At the r2SCAN+U level, NaMn(AsO₄)(CO₃) (P2₁, #4) shows a net moment of 0.00 μB/formula unit.
At the r2SCAN+U level, Cs2Ni2As2O3(AsO4)2 (P3) shows a total spin moment of 0.00 μB per formula unit.
At the DFT-r2SCAN level, FrRuCl₆ (R3̄, #148) (remark: not the ground state) shows a magnetic moment of 3.00 μB per formula unit.
According to DFT-PBEsol, NbCo₈ (I4/mmm, #139) has a magnetic moment per formula unit of 10.27 μB.
According to r2SCAN+U, SrMg₂₄Zn₃Ni₄O₃₂ (I4/mmm, #139) has a net moment per formula unit of 0.00 μB.
According to DFT-r2SCAN, TlBa₂TaO₆ (I4/m, #87) has a total magnetic moment of 0.00 μB/formula unit.
At the r2SCAN+rVV10 level, AuScS₂ (R3̄m, #166) shows a total magnetic moment per formula unit of 0.00 μB.
At the DFT-HSE06 level, MgNiO2 (P4/mmm) (remark: other calculations of this phase find no net moment) shows a total magnetic moment of 2.0 μB per formula unit.
At the DFT-r2SCAN level, Zr₅Pd₆Sn₉ (R3m, #160) shows a total spin moment of 0.00 μB per formula unit.
At the DFT-r2SCAN level, K₃InSb₂ (Ibam, #72) shows a magnetic moment of 0.00 μB per formula unit.
At the LDA (VWN) level, FeCo₂MnNi₄ (P4̄m2, #115) (remark: another spin order may be lower) shows a total magnetic moment of 10.19 μB per formula unit.
At the DFT-HSE06 level, Mg₆TiO₈ (C2, #5) shows a net magnetic moment of 0.00 μB/formula unit.
At the DFT-PBEsol level, YGaAl (P6₃/mmc, #194) shows a magnetic moment per formula unit of 0.00 μB.
According to PBE+D3(BJ), Re₂Se₃Te (P3m1, #156) has a total spin moment per formula unit of 0.38 μB.
At the DFT-r2SCAN level, Ca₂MgHgS₄ (I4̄2m, #121) shows a magnetic moment per formula unit of 0.00 μB.
At the r2SCANh level, ZnSnF₄ (Cmc2₁, #36) shows a total magnetic moment of 0.00 μB/formula unit.
At the revTPSS level, LaCuSb₂O₇Cl (P4/mmm, #123) (remark: another spin order may be lower) shows a magnetic moment of 1.06 μB/formula unit.
According to DFT-PBEsol, NiMoF₆ (R3̄, #148) has a total spin moment of 0.00 μB/formula unit.
At the DFT-PBE level, thallium chromate (Tl₂CrO₄) (Fddd, #70) shows a total magnetic moment of 0.00 μB/formula unit.
At the r2SCAN+U+rVV10 level, CdMn₂UO₆ (P1, #1) shows a total magnetic moment per formula unit of 0.00 μB.
According to DFT-r2SCAN, TiMn₁₅Ni₁₆ (Fm3̄m, #225) has a net magnetic moment of 73.16 μB per formula unit.
At the DFT-r2SCAN level, LaMoN₃ (Pbcm, #57) shows a total moment μ_tot of 0.00 μB per formula unit.
At the r2SCAN+rVV10 level, Tl₂BrCl (P2₁/m, #11) shows a total magnetic moment of 0.00 μB/formula unit.
At the LDA+SOC level, MoCo3 (I4/mmm) (remark: another spin order may be lower) shows a magnetic moment per formula unit of 1.27 μB.